{"compound": "CaPdAg", "space_group": "Imma", "method": "DFT-r2SCAN", "E above hull [meV per atom]": 8, "cohesive energy Ec [eV per atom]": 3.52, "density of states at the Fermi level [per eV per atom]": 0.31, "unrenormalised electronic heat capacity coefficient [mJ/(mol K²)]": 2.22, "density [g/cc]": 6.99}